Calculated properties

rock-salt cesium fluoride in Fm-3m; r2SCAN+D3; polycrystalline shear modulus G 11.0 GPa; E (polycrystalline average) 29.1 GPa; effective isotropic Poisson ratio 0.322; C11 54.9 GPa; C12 13.5 GPa; C13 13.5 GPa [measured: shear modulus 9.61 GPa (NaCl structure, polycrystal, 298 K, Voigt-Reuss-Hill average of single-crystal constants, from single-crystal elastic constants), Young's modulus 25.41 GPa (NaCl structure, polycrystal, 298 K, Voigt-Reuss-Hill average of single-crystal constants, from single-crystal elastic constants), Poisson's ratio 0.323 (NaCl structure, polycrystal, 298 K, Voigt-Reuss-Hill average of single-crystal constants, from single-crystal elastic constants), C11 44.06 GPa (NaCl structure, single crystal, 298 K, adiabatic, ultrasonic), C12 13.8 GPa (NaCl structure)]